Simulation summary

[r²SCAN] NiAs-type cobalt monoselenide (CoSe): E_above_hull = 85 meV atom⁻¹, cohesive energy per atom = 3.85 eV atom⁻¹, DOS(EF) = 0.51 per eV per atom, bare electronic specific heat coefficient γ = 2.40 mJ/(mol K²), ρ = 7.32 g/cc; vs lab value: cohesive energy = 721 kJ/mol, or 3.74 eV per atom (heats of formation), density = 7.65 g/cm³ (NiAs type)
[r²SCAN] orthorhombic MoRuB [Pnma]: E_above_hull = 69 meV atom⁻¹, cohesive energy per atom = 6.32 eV atom⁻¹, DOS(EF) = 0.42 per eV per atom, bare electronic specific heat coefficient γ = 2.97 mJ/(mol K²), ρ = 9.88 g/cc
[r²SCAN] tetragonal La₂FeN₂ [I4/mmm]: E_above_hull = 26 meV atom⁻¹, cohesive energy per atom = 5.62 eV atom⁻¹, DOS(EF) = 0.22 per eV per atom, bare electronic specific heat coefficient γ = 2.65 mJ/(mol K²), ρ = 6.82 g/cc
[r²SCAN] orthorhombic CaYPt₂Ga₄ [Amm2]: E_above_hull = 8 meV atom⁻¹, cohesive energy per atom = 4.54 eV atom⁻¹, DOS(EF) = 0.40 per eV per atom, bare electronic specific heat coefficient γ = 7.60 mJ/(mol K²), ρ = 8.92 g/cc, heat of formation with spin-orbit effects included = -0.918 eV atom⁻¹
[r²SCAN] Mn4N3 [I4/mmm]: E_above_hull = 27 meV atom⁻¹, cohesive energy per atom = 4.46 eV atom⁻¹, DOS(EF) = 0.34 per eV per atom, bare electronic specific heat coefficient γ = 5.60 mJ/(mol K²), ρ = 6.14 g/cc
[r²SCAN+rVV10] rhombohedral Tl₃CeNp₃S₈ [R3̄m]: E_above_hull = 50 meV atom⁻¹, cohesive energy per atom = 4.98 eV atom⁻¹, DOS(EF) = 0.55 per eV per atom, bare electronic specific heat coefficient γ = 19.5 mJ/(mol K²), ρ = 6.68 g/cc, heat of formation with spin-orbit effects included = -1.512 eV atom⁻¹
[r²SCAN] tetragonal La₅Ru₂Ag [I4/mcm]: E_above_hull = 19 meV atom⁻¹, cohesive energy per atom = 4.69 eV atom⁻¹, DOS(EF) = 0.77 per eV per atom, bare electronic specific heat coefficient γ = 14.48 mJ/(mol K²), ρ = 7.40 g/cc
[r²SCAN] tetragonal ordered Hf₀.₅Ti₁.₅Ru [P4/mmm]: E_above_hull = 49 meV atom⁻¹, cohesive energy per atom = 6.03 eV atom⁻¹, DOS(EF) = 0.65 per eV per atom, bare electronic specific heat coefficient γ = 4.62 mJ/(mol K²), ρ = 9.05 g/cc, heat of formation with spin-orbit effects included = -0.532 eV atom⁻¹
[r²SCAN] tetragonal Ni₉GeAs₂ [P4/mmm]: E_above_hull = 49 meV atom⁻¹, cohesive energy per atom = 4.45 eV atom⁻¹, DOS(EF) = 0.70 per eV per atom, bare electronic specific heat coefficient γ = 19.9 mJ/(mol K²), ρ = 9.33 g/cc
[r²SCAN] tetragonal YMg₃Rh₄ [P4/mmm]: E_above_hull = 6 meV atom⁻¹, cohesive energy per atom = 4.46 eV atom⁻¹, DOS(EF) = 0.47 per eV per atom, bare electronic specific heat coefficient γ = 8.88 mJ/(mol K²), ρ = 7.42 g/cc
[r²SCAN] monoclinic Mg₄Ag₂Ga₃ [C2/m]: E_above_hull = 78 meV atom⁻¹, cohesive energy per atom = 2.45 eV atom⁻¹, DOS(EF) = 0.29 per eV per atom, bare electronic specific heat coefficient γ = 6.21 mJ/(mol K²), ρ = 5.28 g/cc
[r²SCAN] Hf3Zn2In [P4/mmm]: E_above_hull = 53 meV atom⁻¹, cohesive energy per atom = 4.28 eV atom⁻¹, DOS(EF) = 0.75 per eV per atom, bare electronic specific heat coefficient γ = 10.62 mJ/(mol K²), ρ = 11.43 g/cc, heat of formation with spin-orbit effects included = -0.208 eV atom⁻¹